Within HSE06, the (010) surface of Cs2PdS2 in Immm (14.7 Å film) is found to have an average nearest-neighbour interatomic distance of 2.771 Å, a distance between the top and bottom atomic planes of the slab of 13.82 Å and a shortest interatomic distance of 2.387 Å. BiAuO₂ in Immm was studied in r2SCAN, where its density ρ equals 10.17 g/cc, its energy relative to competing phases equals 89 meV per atom and its cohesive energy (E_coh) equals 3.62 eV atom⁻¹. Within r2SCAN, La₂CuZnAs₂O₂ in P-4m2 is found to have a Cu quadrupolar coupling constant CQ (absolute value) of 6.85 MHz, a max. NQR freq. (Cu) of 3.43 MHz, a principal component of the electric field gradient at the zinc site of 0.12 ×10²¹ V/m², a Zn-site field-gradient asymmetry parameter of 0.00, a Zn quadrupolar coupling constant CQ (absolute value) of 0.360 MHz and a max. NQR freq. (Zn) of 0.108 MHz. Within r2SCAN, BaNiTiS₃ in Cmcm is found to have a bulk modulus K of 76 GPa. Within r2SCAN, WCrAl in P3m1 is found to have an imaginary dielectric function ε2 (interband only) at 0.5 eV of 8.7, an imaginary dielectric function ε2 (interband only) at 0.75 eV of 18, an imaginary dielectric function ε2 (interband only) at 1 eV of 33, an imaginary dielectric function ε2 (interband only) at 1.25 eV of 40, an imaginary dielectric function ε2 (interband only) at 1.5 eV of 39 and an imaginary dielectric function ε2 (interband only) at 2 eV of 30. LaIn₂Al in P4/mmm was studied in HSE12s, where its wavenumber of the lowest-lying optical phonon at the Brillouin zone centre (negative if imaginary) equals 75.69 cm^-1. Within HSE06, Cl as an interstitial at the interface of Ti5Si3(0001) on Si0.5Ge0.5(111) (1.88×10¹⁴ per cm²) (remark: the contact is strongly strained; a lone dopant may differ; an idealized interface; the same calculation in r2SCAN failed its lab check) is found to have an impurity energy difference (Ti₅Si₃ bulk minus Si₀.₅Ge₀.₅ bulk) of -4.03 eV. amorphous Ni55Zr26N10W9 was studied in r2SCAN (remark: a learned potential made the glass; this method failed its lab check), where its total thermal conductivity k (100 K) equals 1.70 W/m-K, its total thermal conductivity k (150 K) equals 2.40 W/m-K, its total thermal conductivity k (200 K) equals 3.07 W/m-K, its total thermal conductivity k (250 K) equals 3.72 W/m-K, its total thermal conductivity k (400 K) equals 5.66 W/m-K and its total thermal conductivity k (500 K) equals 6.96 W/m-K. Within r2SCAN, Na2BaTi2Si4O14 in Ima2 is found to have a minimum silicon–oxygen bond distance d_min of 1.60 Å, a minimum titanium–oxygen bond distance d_min of 1.71 Å, a minimum sodium–oxygen bond distance d_min of 2.30 Å and a minimum barium–oxygen bond distance d_min of 2.81 Å. Nb_Ta in a sheet of Hf₂TaSSe₅ (substitution level 1/5) was studied in PBEsol (remark: doubtful), where its electron work function equals 5.0 eV. SrZn2 in I41/amd was studied in PET-MAD-S 1.6 (machine-learned potential), where its E_f equals -0.3 eV atom⁻¹. the Lu₂WO₆(001)/YAlO₃(001) interface, lattice match 2 was studied in r²SCAN+rVV10 with HSE06 band edges, where its hole barrier from Lu₂WO₆ into YAlO₃ equals -0.587 eV and its electron barrier from YAlO₃ into Lu₂WO₆ equals -3.20 eV. Cl_O in HfGe₂O₆ in C2/c (on the 8f position with (x, y, z) = (0.13, 0.49, 0.95)) was studied in HSE06, where its charge-state transition level (+/-) referenced to the VBM equals 4.15 eV and its charge-state transition level (+/-) under the CBM equals 1.81 eV. Conduction electrons in AuPS₄ in P-1 was studied in HSE06 + spin-orbit coupling, where its absolute Seebeck coefficient S(T = 300 K) at doping level N = 1e+18 cm⁻³ equals -522 μV K⁻¹, its absolute Seebeck coefficient S(T = 300 K) at doping level N = 1e+19 cm⁻³ equals -325 μV K⁻¹, its absolute Seebeck coefficient S(T = 300 K) at doping level N = 1e+20 cm⁻³ equals -148 μV K⁻¹ and its absolute Seebeck coefficient S(T = 300 K) at doping level N = 1e+21 cm⁻³ equals -49 μV K⁻¹. Hole transport in monoclinic AlNbO₄ was studied in r²SCAN + spin-orbit coupling, where its absolute Seebeck coefficient S(T = 600 K) at doping level N = 1e+18 cm⁻³ equals 819 μV K⁻¹, its absolute Seebeck coefficient S(T = 600 K) at doping level N = 1e+19 cm⁻³ equals 620 μV K⁻¹, its absolute Seebeck coefficient S(T = 600 K) at doping level N = 1e+20 cm⁻³ equals 422 μV K⁻¹ and its absolute Seebeck coefficient S(T = 600 K) at doping level N = 1e+21 cm⁻³ equals 228 μV K⁻¹. Within r2SCAN, Ba₄MgSb₃O₁₂ in Im-3m is found to have an average Bader charge of Ba of 1.59 e, an average Bader charge of Mg of 1.77 e, an average Bader charge of Sb of 2.82 e and an average Bader charge of O of -1.38 e. Ru(0001) covered by PtSi(100) was studied in r²SCAN+rVV10, where its work of separation per unit area equals 4.13 J m-2, its shortest distance across the interface equals 2.26 Å and its work function difference (PtSi minus Ru) equals -0.0246 eV. Within r2SCAN, Y₂Co₂In₂C in C2/m is found to have a worst-axis ρ0λ of 62.9 ×10⁻¹⁶ Ω m². Within r2SCAN, TiMoSi₄ in C2/m is found to have a shortest interatomic distance of 2.385 Å. Within r2SCAN, Sc₄GeSeS₂ in P2/m is found to have a single-crystal elastic constant C46 of 18.9 GPa. Within r²SCAN+U, RbTlUBr₆ in P-31c is found to have a total magnetic moment per atom of 0.2 μB/atom. Within r2SCAN, CoAuS₂(01-15) surface in R-3m (top layer half a layer of Au, then S) is found to have an ESS − EV (filled surface states) of 0.11 eV and a direction-averaged surface stress (tensile positive) of 0.6 N/m. Within r2SCAN, Cu2SO4 in C2/c (at 300 K) is found to have a grain-interior phonon thermal conductivity parallel to b at 100 nm grain size of 0.51 W/m-K. Electrons in Li7Ge2 in Cmmm was studied in r²SCAN + spin-orbit coupling (remark: The undoped crystal's own electrons and holes change the coefficient by 10 μV/K or more up to 10²¹ per cm³ at 300 K, up to 10²¹ at 600 K and up to 10²¹ at 900 K, and the second set's often at heavier doping and lower temperature too. Those values hang on the overlap, and on giving electrons and holes the same relaxation time. r2SCAN can close a real gap. HSE06 gives these bands no gap), where its absolute Seebeck coefficient S(T = 300 K) at doping level N = 1e+18 cm⁻³ equals -5 μV K⁻¹, its absolute Seebeck coefficient S(T = 300 K) at doping level N = 1e+19 cm⁻³ equals -5 μV K⁻¹, its absolute Seebeck coefficient S(T = 300 K) at doping level N = 1e+20 cm⁻³ equals -5 μV K⁻¹ and its absolute Seebeck coefficient S(T = 300 K) at doping level N = 1e+21 cm⁻³ equals -4 μV K⁻¹.